DFT results

[DFT (r2SCAN)] Cu2CoO3 [Cmc21]: net spin moment = 0.00 μ_B/atom